Computed values

r2SCAN and r2SCAN+rVV10 gives HfS3 (space group #63) a high-frequency dielectric constant ε_∞ of 6.60, an ε_0 − ε_∞ of 3.08, a RI of 2.57, a n_max − n_min of 0.537, a R (below E_g) of 0.193 and an α_el of 13.0 Å³ per formula unit. r2SCAN+rVV10 gives Cu2InGaTe4 (space group #121) (at 600 kelvin) a heat-carrier mean free path (median) of 63 nm, a median v_g (heat carriers) of 2.0 km s⁻¹ and a median lifetime of heat-carrying phonons of 34 ps. r2SCAN shifted to the HSE06 gap predicts that BiSc2OsO8 (space group #65) has a n_∞ of 3.30, a high-frequency dielectric constant ε_∞ of 10.9, a long-wavelength Δn of 2.152, a Δn at 589 nm of 0.500, a direct optical absorption onset E_onset at 1 μm⁻¹ of 1.14 eV and a computed optical absorption onset relative to E_g of 0.08 eV. r2SCAN with HSE06 band edges gives Zn on GaN(10-10) (remark: this method failed its lab check) an E_c − E_F at the interface of 1.09 eV and an E_F − E_v at the interface of 2.06 eV.